CaSe (P63/mmc) was studied in r2SCAN, where its net magnetic moment equals 0.00 μB per formula unit. Within r2SCAN, tetragonal HgZn₃C₄N₈ (I-42m) is found to have a magnetic moment per formula unit of 0.00 μB. tetragonal ReNCl (P4/nmm) was studied in r2SCAN (remark: another spin order may be lower), where its net moment equals 1.00 μB per formula unit. Within r2SCAN, orthorhombic Ni₄ZnO₆ (Cmcm) is found to have a magnetic moment per formula unit of 0.00 μB. Within r2SCAN, FeGa2AlN4 (P21) is found to have a total magnetic moment per formula unit of 0.00 μB. Within HSE06, hexagonal Al₃Pd₂U (P6/mmm) (remark: not the ground state) is found to have a net magnetic moment per formula unit of 2.60 μB. Within r2SCAN, trigonal NiMn₂O₈ (P-3) is found to have a magnetic moment of 2.00 μB per formula unit. Within r²SCAN+U, rhombohedral Ni₅O₈ (R-3m) is found to have a net moment of 0.00 μB per formula unit. monoclinic GaPSe₂S₂ (C2) was studied in HSEsol, where its magnetic moment per formula unit equals 0.00 μB. Within r²SCAN+rVV10, monoclinic VInTe₃ (P2₁/m) is found to have a total spin moment of 0.00 μB per formula unit. Within r2SCAN, orthorhombic Ti₃C₂N (Immm) is found to have a total magnetic moment per formula unit of 0.00 μB. tetragonal VF₂ (P4₂/mnm) was studied in r²SCAN+U, where its net moment equals 0.00 μB per formula unit. Within r2SCAN, orthorhombic AgKCs (Cmcm) is found to have a magnetic moment per formula unit of 0.00 μB. rhombohedral MnW (R-3m) was studied in PBE (remark: not the ground state), where its net magnetic moment equals 1.50 μB/formula unit. Within r2SCAN, monoclinic RhLi₅O₄ (C2/m) is found to have a net moment of 0.00 μB per formula unit. Within PBEsol, monoclinic RuLa₂LiO₆ (C2/m) (remark: not the ground state) is found to have a net magnetic moment per formula unit of 3.0 μB. Within r2SCAN, orthorhombic Ti₂HfN₃ (Cmmm) is found to have a magnetic moment of 0.00 μB per formula unit. triclinic Co₃O₂F₄ (P-1) was studied in r²SCAN+U, where its magnetic moment equals 1.00 μB/formula unit. double perovskite WNiSr₂O₆ (I4/m) was studied in LDA+U (remark: other calculations of this phase find no net moment), where its total magnetic moment equals 2.0 μB per formula unit. Within HSEsol, monoclinic Al₂Se₃ (P2₁) is found to have a magnetic moment of 0.00 μB per formula unit. Within WC, orthorhombic NiPtFe₂ (Pmmm) is found to have a magnetic moment of 6.33 μB per formula unit. Within HSE06, SrSiO3 (P-1) is found to have a magnetic moment of 0.00 μB per formula unit. tetragonal VZn₂Se₄ (I-4) was studied in OFR2 (remark: another spin order may be lower), where its net magnetic moment per formula unit equals 1.00 μB. Within r2SCAN, CrB-type NbB is found to have a total magnetic moment per formula unit of 0.00 μB.